tetragonal RhPdZn₂ in P4/mmm, No. 123; DFT-r2SCAN (remark: metallic, and in good metals electrons carry most of the heat); Wiedemann–Franz electronic thermal conductivity at 300 K: 190 W/mK; B/G: 2.36; longitudinal speed of sound: 5.19 km s⁻¹; sound velocity vT (shear mode): 2.70 km s⁻¹; vm: 3.02 km s⁻¹; Debye temperature: 378 K; minimal lattice thermal conductivity (k_min): 1.0 W/mK
Sc3HfCu2 in P4/mmm; DFT-r2SCAN (remark: metallic, and in good metals electrons carry most of the heat); electronic thermal conductivity at 300 K from the Wiedemann–Franz law (PBEsol): 17 W/mK; B/G: 1.91; longitudinal speed of sound: 4.78 km s⁻¹; sound velocity vT (shear mode): 2.66 km s⁻¹; vm: 2.96 km s⁻¹; Debye temperature: 330 K; minimal lattice thermal conductivity (k_min): 0.79 W/mK
ScPd3Al2 in P4/mmm; DFT-r2SCAN (remark: metallic, and in good metals electrons carry most of the heat); Wiedemann–Franz electronic thermal conductivity at 300 K: 56 W/mK; B/G: 3.09; longitudinal speed of sound: 5.32 km s⁻¹; sound velocity vT (shear mode): 2.53 km s⁻¹; vm: 2.85 km s⁻¹; Debye temperature: 341 K; minimal lattice thermal conductivity (k_min): 0.94 W/mK
hexagonal Sc₂AsSe in P6₃/mmc, No. 194; DFT-r2SCAN (remark: metallic, and in good metals electrons carry most of the heat); Wiedemann–Franz electronic thermal conductivity at 300 K: 28 W/mK; B/G: 1.51; longitudinal speed of sound: 5.85 km s⁻¹; sound velocity vT (shear mode): 3.47 km s⁻¹; vm: 3.84 km s⁻¹; Debye temperature: 417 K; minimal lattice thermal conductivity (k_min): 0.95 W/mK